{"compound": "LiInGeF6", "space_group": "#149", "method": "DFT (PBEsol)", "lowest zone-centre optic mode frequency (negative when imaginary) [cm^-1]": 54.59, "average ε∞": 2.550, "long-wavelength refractive index n∞ averaged over polarisation directions": 1.597, "Δn (ne − no)": 0.043}
{"compound": "La2Ge2Te", "space_group": "#166", "method": "PET-OMAD-S (machine-learned potential)", "lowest zone-centre optic mode frequency (negative when imaginary) [cm^-1]": 83.29}
{"compound": "ordered NbSe0.75S0.25", "space_group": "#187", "method": "DFT (r2SCAN)", "lowest zone-centre optic mode frequency (negative when imaginary) [cm^-1]": 93.94}
{"compound": "SrGa2PtO6", "space_group": "#148", "method": "MACE-MPA-0 (machine-learned potential)", "enthalpy of formation [eV atom⁻¹]": -1.87}
{"compound": "FeNiRuAl", "space_group": "#216", "method": "DFT (r2SCAN)", "absorption cross section per unit volume of a small sphere in water from 400 to 700 nm [μm²/μm³]": 10, "absorption cross section per unit volume of a small sphere in water from 700 to 1350 nm [μm²/μm³]": 5.2}
{"compound": "BaCaBeN2", "space_group": "Cmcm", "method": "DFT (PBEsol)", "remark": "doubtful", "average ε∞": 6.332, "long-wavelength refractive index n∞ averaged over polarisation directions": 2.516}
{"compound": "Ge2SeCl2", "space_group": "R3m", "method": "r2SCAN+D4", "magnetic moment per atom [Bohr magnetons per atom]": 0.00}
{"compound": "Sc2CrAuC", "space_group": "#123", "method": "DFT (r2SCAN)", "imaginary part of the interband dielectric function at 3 eV": 10, "imaginary part of the interband dielectric function at 5 eV": 9.1}
{"compound": "BaPdO3", "space_group": "#186", "system": "[11-20] axis strained uniaxially by -1.2%", "method": "DFT (r2SCAN)", "remark": "without LO-TO splitting", "ω_max(Γ) [cm^-1]": 606}
{"compound": "Li2SrMg2", "space_group": "#166", "method": "DFT (r2SCAN)", "calculated energy gap [eV]": 0.00}
{"compound": "Hf2(CN2)N2", "space_group": "#164", "system": "nitrogen-site vacancy (VN), crystallographic site 2d, x/a = 1/3, y/b = 2/3, z/c = 0.61", "method": "r2SCAN with HSE06 band edges", "remark": "further charges may be stable", "number of singly occupied orbitals in the +3 charge state": 0.00, "number of singly occupied orbitals in the +2 charge state": 1, "number of singly occupied orbitals in the +1 charge state": 0.00, "number of singly occupied orbitals in the 0 charge state": 1, "number of singly occupied orbitals in the -1 charge state": 0.00}
{"compound": "BaAuAs", "space_group": "#187", "method": "r2SCAN+rVV10", "remark": "metallic, and in good metals electrons carry most of the heat", "bulk/shear modulus ratio": 1.76, "longitudinal sound velocity [km/s]": 3.58, "S-wave velocity VS [km/s]": 2.04, "vm [km/s]": 2.26, "characteristic Debye temperature Θ [K]": 224, "minimal lattice thermal conductivity (k_min) [W/m-K]": 0.47}
{"compound": "Ge31Te33S36 glass", "method": "r2SCAN+rVV10", "remark": "a learned potential made the glass; this method failed its lab check; its conductivities tend to be low", "600 K thermal conductivity by the Allen-Feldman (AF) method [W/m-K]": 0.147}
{"compound": "NaCeScCl6", "space_group": "#15", "method": "r2SCAN+U", "effective electron mass in the a direction [m₀]": 9.6}
{"compound": "SrIn2Ta2O7", "space_group": "#139", "method": "r2SCAN+rVV10", "magnetic moment per atom [Bohr magnetons per atom]": 0.00}
{"compound": "Sr2PbCdCl8", "space_group": "#10", "method": "r2SCAN+rVV10", "electron effective mass along b [m₀]": 0.50, "electron m* at 13° relative to the c axis [m₀]": 1.2, "effective mass of conduction electrons along a direction inclined 13° to the reciprocal lattice vector a* [m₀]": 9.8}